DFT results

We ran r2SCAN meta-GGA on tetragonal Ca2MnZn3Ge4 (P-4m2, no. 115) and found that its resistivity times mean free path along worst axis is 992 ×10⁻¹⁶ Ω m².
When Y6GeAs5 (C2/m) is calculated with r2SCAN meta-GGA, the resistivity times mean free path along worst axis is 35.7 ×10⁻¹⁶ Ω m².
We ran r2SCAN meta-GGA on NiPd3Sb8 (R-3) and found that its resistivity times mean free path along worst axis is 32.6 ×10⁻¹⁶ Ω m².
When tetragonal Y2ScZrO (P4/mmm, no. 123) is calculated with r2SCAN meta-GGA, the resistivity times mean free path along worst axis is 21.3 ×10⁻¹⁶ Ω m².
When orthorhombic SrIr2Al3 (Cmcm, no. 63) is calculated with r2SCAN meta-GGA, the resistivity times mean free path along worst axis is 23.2 ×10⁻¹⁶ Ω m².
When hexagonal NaEuGa4 (P-6m2, no. 187) is calculated with r2SCAN meta-GGA, the resistivity times mean free path along worst axis is 26.6 ×10⁻¹⁶ Ω m².
When tetragonal Sr2CoTiO6 (P4/mmm, no. 123) is calculated with r²SCAN+U, the resistivity times mean free path along worst axis is 56.7 ×10⁻¹⁶ Ω m² and the spin polarisation of current is 100 %.
We ran r2SCAN meta-GGA on SrAu3Sn3 (Pmmn) and found that its resistivity times mean free path along worst axis is 30.9 ×10⁻¹⁶ Ω m².
We ran r2SCAN meta-GGA on Y2VNi9 (P4/mmm) and found that its resistivity times mean free path along worst axis is 37.6 ×10⁻¹⁶ Ω m².
We ran r2SCAN meta-GGA on Ti4CrAl3 (P4/mmm) and found that its resistivity times mean free path along worst axis is 84.4 ×10⁻¹⁶ Ω m² and its spin polarisation of current is 33 %.
When tetragonal Rh4Pd5Ge4 (I4/m, no. 87) is calculated with r2SCAN meta-GGA, the resistivity times mean free path along worst axis is 20.1 ×10⁻¹⁶ Ω m².
When Rh2VTe6 (C2/m) is calculated with r²SCAN+rVV10, the resistivity times mean free path along worst axis is 63.3 ×10⁻¹⁶ Ω m².
When tetragonal FeCu4Zn5 (P4/mmm, no. 123) is calculated with r2SCAN meta-GGA, the resistivity times mean free path along worst axis is 10.3 ×10⁻¹⁶ Ω m² and the spin polarisation of current is 37 %.
When monoclinic Y6SbAs2P3 (C2/m, no. 12) is calculated with r2SCAN meta-GGA, the resistivity times mean free path along worst axis is 108 ×10⁻¹⁶ Ω m².
When SrMgPdSi2 (I-4m2) is calculated with r2SCAN meta-GGA, the resistivity times mean free path along worst axis is 18.4 ×10⁻¹⁶ Ω m².
When orthorhombic Hf3GeC (Cmcm, no. 63) is calculated with r2SCAN meta-GGA, the resistivity times mean free path along worst axis is 23.5 ×10⁻¹⁶ Ω m².
We ran r²SCAN+rVV10 on monoclinic Pd3RhTe8 (C2/m, no. 12) and found that its resistivity times mean free path along worst axis is 32.3 ×10⁻¹⁶ Ω m².
When orthorhombic La6Si2Sb (Immm, no. 71) is calculated with r2SCAN meta-GGA, the resistivity times mean free path along worst axis is 45.8 ×10⁻¹⁶ Ω m² and the spin polarisation of current is 27 %.
When monoclinic Y3Pd4Al7 (C2/m, no. 12) is calculated with r2SCAN meta-GGA, the resistivity times mean free path along worst axis is 38.3 ×10⁻¹⁶ Ω m².
We ran r2SCAN meta-GGA on orthorhombic Ca2Au5Ga3 (Cmc2_1, no. 36) and found that its resistivity times mean free path along worst axis is 39.5 ×10⁻¹⁶ Ω m².
When orthorhombic Y4Ni3Au (Pmm2, no. 25) is calculated with r2SCAN meta-GGA, the resistivity times mean free path along worst axis is 37.0 ×10⁻¹⁶ Ω m².
When orthorhombic SrCu2Al5 (Immm, no. 71) is calculated with r2SCAN meta-GGA, the resistivity times mean free path along worst axis is 21.3 ×10⁻¹⁶ Ω m².
We ran r2SCAN meta-GGA on tetragonal La2Pd3ZnAs4 (P-4m2, no. 115) and found that its resistivity times mean free path along worst axis is 41.5 ×10⁻¹⁶ Ω m².
We ran r2SCAN meta-GGA on orthorhombic Sr2Cu2In (Cmmm, no. 65) and found that its resistivity times mean free path along worst axis is 18.2 ×10⁻¹⁶ Ω m².